Calculated properties

| Formula | Symmetry | Functional | Remark | Formation energy [eV/atom] | measured |
|---|---|---|---|---|---|
| GaIrFeMn | F-43m | r²SCAN | - | -0.29 | - |
| IrMn2Hf3 | P4/mmm | r²SCAN | - | -0.37 | - |
| ZnMnRbH6 | P-6m2 | r²SCAN | - | -0.09 | - |
| CaLa2SiO6 | R-3 | N12 | - | -3.16 | - |
| MoV2O8 | Cmm2 | WC | doubtful: it includes the strain energy of another functional's geometry | -2.13 | - |
| FeTe2 | C2/m | r2SCAN+rVV10 | - | -0.03 | FeTe2 (ε, Pnnm): formation enthalpy -17.3 kcal/mol (298 K) |
| CuLaBaTe3 | Pnma | r2SCAN+rVV10 | - | -1.53 | - |
| ZnAgCa | Pnma | r²SCAN | - | -0.30 | - |